Calculated properties

## ordered MnI0.5Br1.5 (space group P-3m1)
r2SCAN+U+rVV10 results
shortest Mn–Br distance: 2.71 Å
shortest Mn–I distance: 2.87 Å